r2SCAN with HSE06 band edges predicts that Cl incorporated on the O sublattice in tetragonal zinc orthotitanate (defect on 8d at 0.02, 0.26, 0.25, under the growth conditions where it forms most easily) (remark: further charges may be stable) has a formation energy (charge +1, Fermi level at VBM) of -1.76 eV and a formation energy (charge 0, Fermi level at VBM) of 1.77 eV.

r2SCAN with HSE06 band edges gives N incorporated on the O sublattice in thortveitite-type magnesium pyrophosphate (growth environment most conducive to this defect, lattice site 2c (0, 0, 0.5)) (remark: further charges may be stable) a formation energy (charge 0, Fermi level at VBM) of 2.01 eV and a formation energy (charge -1, Fermi level at VBM) of 4.54 eV.

r2SCAN+rVV10 with HSE06 band edges predicts that Sc incorporated on the Mg sublattice in zinc-blende magnesium selenide (F$\bar{4}$3m, #216) (at the chemical potential limit most favorable to the defect) (remark: further charges may be stable) has a formation energy (charge +1, Fermi level at VBM) of -1.74 eV.

r2SCAN with HSE06 band edges predicts that a La-on-Ag antisite defect in monoclinic La$_3$AgO$_6$ (P2/m, #10) (chemical potentials set by the host's decomposition products) has a formation energy (charge +3, Fermi level at VBM) of -1.15 eV, a formation energy (charge +2, Fermi level at VBM) of -0.58 eV, a formation energy (charge 0, Fermi level at VBM) of 1.07 eV and a formation energy (charge -1, Fermi level at VBM) of 3.68 eV.

r2SCAN with HSE06 band edges predicts that a vacant O site in triclinic ZnGa$_3$ON$_3$ (P1, #1) (1a position, fractional coordinates 0.48, 0.48, 0.7, equilibrated with the crystal's decomposition phases) (remark: further charges may be stable) has a formation energy (charge +2, Fermi level at VBM) of -0.25 eV, a formation energy (charge +1, Fermi level at VBM) of 0.67 eV and a formation energy (charge 0, Fermi level at VBM) of 1.55 eV.

r2SCAN with HSE06 band edges gives a Sb-on-Ti antisite defect in trigonal ScTiSbO$_6$ (P$\bar{3}$1c, #163) (at the chemical potential limit most favorable to the defect) (remark: further charges may be stable) a formation energy (charge +1, Fermi level at VBM) of -3.17 eV and a formation energy (charge -1, Fermi level at VBM) of 5.50 eV.

r2SCAN with HSE06 band edges gives Se incorporated on the P sublattice in rhombohedral B$_6$P (boron subphosphide) (R$\bar{3}$m, #166) (at the chemical potential limit most favorable to the defect) (remark: further charges may be stable) a formation energy (charge +1, Fermi level at VBM) of -1.29 eV and a formation energy (charge 0, Fermi level at VBM) of 0.81 eV.

r2SCAN+rVV10 with HSE06 band edges predicts that Te incorporated on the Sb sublattice in gallium antimonide-I (at the chemical potential limit most favorable to the defect) (remark: further charges may be stable) has a formation energy (charge +1, Fermi level at VBM) of 0.14 eV, a formation energy (charge 0, Fermi level at VBM) of 1.01 eV and a formation energy (charge -1, Fermi level at VBM) of 2.59 eV.

r2SCAN+rVV10 with HSE06 band edges predicts that S incorporated on the O sublattice in tellurite (tellurium dioxide) (growth environment most conducive to this defect, lattice site 8c (0.21, 0.08, 0.67)) (remark: further charges may be stable) has a formation energy (charge +4, Fermi level at VBM) of -1.57 eV, a formation energy (charge +1, Fermi level at VBM) of 1.23 eV and a formation energy (charge 0, Fermi level at VBM) of 1.94 eV.

r2SCAN with HSE06 band edges predicts that Cl incorporated on the O sublattice in monoclinic Nd(IO$_3$)$_3$ (neodymium iodate) (P2$_1$/c, #14) (Wyckoff 4e, x = 0.33, y = 0.59, z = 0.88, equilibrated with the competing phases the compound would decompose into) (remark: further charges may be stable) has a formation energy (charge +1, Fermi level at VBM) of 0.06 eV, a formation energy (charge 0, Fermi level at VBM) of 2.69 eV and a formation energy (charge -1, Fermi level at VBM) of 5.15 eV.

r2SCAN with HSE06 band edges predicts that Al on Si's site in Lu2SiO5 (P21/c) (in the growth that favours it most) (remark: further charges may be stable) has a formation energy (charge +1, Fermi level at VBM) of 2.25 eV, a formation energy (charge 0, Fermi level at VBM) of 1.66 eV and a formation energy (charge -1, Fermi level at VBM) of 3.15 eV.

r2SCAN with HSE06 band edges gives interstitial N in alpha-Si3N4 (P31c) (in the growth that favours it most) a formation energy (charge +1, Fermi level at VBM) of 3.75 eV, a formation energy (charge 0, Fermi level at VBM) of 6.38 eV, a formation energy (charge -1, Fermi level at VBM) of 8.52 eV and a formation energy (charge -3, Fermi level at VBM) of 16.17 eV.

r2SCAN with HSE06 band edges gives a S-on-Si antisite defect in tetragonal Ag$_2$HgSiS$_4$ (I$\bar{4}$2m, #121) (at the chemical potential limit most favorable to the defect) a formation energy (charge +2, Fermi level at VBM) of 1.19 eV, a formation energy (charge +1, Fermi level at VBM) of 1.63 eV, a formation energy (charge 0, Fermi level at VBM) of 2.24 eV, a formation energy (charge -1, Fermi level at VBM) of 3.34 eV and a formation energy (charge -2, Fermi level at VBM) of 4.64 eV.

r2SCAN+rVV10 with HSE06 band edges gives Ga vacancy in GaPoBr (P21/c) (in the growth that favours it most) a formation energy (charge +3, Fermi level at VBM) of 0.99 eV, a formation energy (charge +2, Fermi level at VBM) of 1.21 eV, a formation energy (charge +1, Fermi level at VBM) of 1.10 eV, a formation energy (charge 0, Fermi level at VBM) of 1.95 eV, a formation energy (charge -1, Fermi level at VBM) of 3.02 eV and a formation energy (charge -2, Fermi level at VBM) of 4.53 eV.

r2SCAN with HSE06 band edges gives a vacant Mg site in trigonal MgCd$_7$O$_8$ (P3m1, #156) (at the chemical potential limit most favorable to the defect) (remark: further charges may be stable) a formation energy (charge +4, Fermi level at VBM) of 3.39 eV, a formation energy (charge +3, Fermi level at VBM) of 3.02 eV, a formation energy (charge +2, Fermi level at VBM) of 3.08 eV, a formation energy (charge +1, Fermi level at VBM) of 3.85 eV, a formation energy (charge 0, Fermi level at VBM) of 4.61 eV and a formation energy (charge -1, Fermi level at VBM) of 5.40 eV.

r2SCAN with HSE06 band edges predicts that Ni on Nb's site in Cu6TaNbSe8 (F-43m) (in the growth that favours it most) has a formation energy (charge +1, Fermi level at VBM) of 0.27 eV, a formation energy (charge 0, Fermi level at VBM) of 0.82 eV, a formation energy (charge -1, Fermi level at VBM) of 2.13 eV, a formation energy (charge -2, Fermi level at VBM) of 4.12 eV and a formation energy (charge -3, Fermi level at VBM) of 7.10 eV.

r2SCAN with HSE06 band edges predicts that La incorporated on the Ca sublattice in barytocalcite barium calcium carbonate (at the chemical potential limit most favorable to the defect) (remark: further charges may be stable) has a formation energy (charge +1, Fermi level at VBM) of -2.34 eV, a formation energy (charge 0, Fermi level at VBM) of 2.59 eV, a formation energy (charge -1, Fermi level at VBM) of 7.33 eV, a formation energy (charge -2, Fermi level at VBM) of 13.09 eV and a formation energy (charge -3, Fermi level at VBM) of 18.93 eV.

r2SCAN with HSE06 band edges predicts that Pb incorporated on the Bi sublattice in Aurivillius-phase calcium bismuth tantalate (Cmc2$_1$, #36) (at the chemical potential limit most favorable to the defect) has a formation energy (charge 0, Fermi level at VBM) of 1.21 eV and a formation energy (charge -1, Fermi level at VBM) of 2.32 eV.

r2SCAN with HSE06 band edges predicts that Co incorporated on the Mg sublattice in monoclinic Mg$_5$CdO$_6$ (C2/m, #12) (2a site (0, 0, 0), most favorable growth conditions for the defect) has a formation energy (charge +2, Fermi level at VBM) of -2.23 eV, a formation energy (charge +1, Fermi level at VBM) of -1.58 eV and a formation energy (charge -1, Fermi level at VBM) of 4.49 eV.

r2SCAN with HSE06 band edges predicts that Si incorporated on the B sublattice in cristobalite-type boron arsenate (I$\bar{4}$, #82) (at the chemical potential limit most favorable to the defect) (remark: further charges may be stable) has a formation energy (charge +1, Fermi level at VBM) of -2.52 eV, a formation energy (charge 0, Fermi level at VBM) of 2.87 eV and a formation energy (charge -1, Fermi level at VBM) of 7.09 eV.

r2SCAN with HSE06 band edges predicts that a native Ca interstitial in orthorhombic CaTi$_2$O$_5$ (Pbam, #55) (at the chemical potential limit most favorable to the defect) (remark: further charges may be stable) has a formation energy (charge +2, Fermi level at VBM) of -3.61 eV.

r2SCAN with HSE06 band edges predicts that a vacant O site in orthorhombic Sr$_2$Al$_2$O$_5$ (Ima2, #46) (growth environment most conducive to this defect, lattice site 8c (0.01, 0.75, 0.25)) (remark: further charges may be stable) has a formation energy (charge +2, Fermi level at VBM) of -5.13 eV, a formation energy (charge +1, Fermi level at VBM) of -2.08 eV and a formation energy (charge 0, Fermi level at VBM) of 1.69 eV.

r2SCAN+rVV10 with HSE06 band edges gives a vacant Sb site in tetragonal MgSnSb$_2$ (I$\bar{4}$2d, #122) (at the chemical potential limit most favorable to the defect) a formation energy (charge +1, Fermi level at VBM) of 1.69 eV, a formation energy (charge 0, Fermi level at VBM) of 1.82 eV and a formation energy (charge -1, Fermi level at VBM) of 2.17 eV.

r2SCAN with HSE06 band edges gives La on Sr's site in SrAgAsO4 (Cmcm) (in equilibrium with the phases into which the crystal would decompose) a formation energy (charge +1, Fermi level at VBM) of -0.76 eV, a formation energy (charge 0, Fermi level at VBM) of 2.31 eV and a formation energy (charge -1, Fermi level at VBM) of 5.40 eV.

r2SCAN with HSE06 band edges gives interstitial Se in Cd2OSe (I-42d) (in the growth that favours it most) (remark: further charges may be stable) a formation energy (charge +1, Fermi level at VBM) of 1.30 eV and a formation energy (charge 0, Fermi level at VBM) of 1.95 eV.

r2SCAN+rVV10 with HSE06 band edges gives O incorporated on the S sublattice in hexagonal ZrS$_2$ (zirconium disulfide) (P6$_3$mc, #186) (2a site (0, 0, 0.12), most favorable growth conditions for the defect) a formation energy (charge 0, Fermi level at VBM) of 0.70 eV.

r2SCAN+rVV10 with HSE06 band edges gives Ge on As's site in zinc-blende InAs (F-43m) (in the growth that favours it most) a formation energy (charge 0, Fermi level at VBM) of 0.91 eV and a formation energy (charge -1, Fermi level at VBM) of 1.02 eV.

r2SCAN+rVV10 with HSE06 band edges predicts that F on O's site in Pd(NO3)2 (P21/c) (site 4e at 0.03 0.19 0.21, in equilibrium with the phases into which the crystal would decompose) (remark: further charges may be stable) has a formation energy (charge 0, Fermi level at VBM) of 1.48 eV and a formation energy (charge -1, Fermi level at VBM) of 3.49 eV.

r2SCAN with HSE06 band edges gives interstitial H in InGa3N4 (P-43m) (in the growth that favours it most) a formation energy (charge +1, Fermi level at VBM) of -0.30 eV and a formation energy (charge 0, Fermi level at VBM) of 1.83 eV.

r2SCAN with HSE06 band edges gives Fe incorporated on the Ti sublattice in triclinic Ba$_4$TiN$_4$ (P$\bar{1}$, #2) (chemical potentials set by the host's decomposition products) (remark: further charges may be stable) a formation energy (charge 0, Fermi level at VBM) of 1.66 eV, a formation energy (charge -1, Fermi level at VBM) of 2.78 eV and a formation energy (charge -2, Fermi level at VBM) of 5.27 eV.

r2SCAN with HSE06 band edges predicts that N incorporated on the O sublattice in monoclinic Zn$_2$As$_2$O$_7$ (zinc pyroarsenate) (C2/c, #15) (Wyckoff site 8f, x = 0.13, y = 0.5, z = 0.77, optimal growth conditions for forming this defect) has a formation energy (charge 0, Fermi level at VBM) of 4.41 eV and a formation energy (charge -1, Fermi level at VBM) of 6.25 eV.

r2SCAN+rVV10 with HSE06 band edges gives Se incorporated on the As sublattice in tetragonal BaGe$_2$As$_2$ (P4$_2$mc, #105) (at the chemical potential limit most favorable to the defect) a formation energy (charge +1, Fermi level at VBM) of 1.00 eV, a formation energy (charge 0, Fermi level at VBM) of 1.69 eV and a formation energy (charge -1, Fermi level at VBM) of 2.41 eV.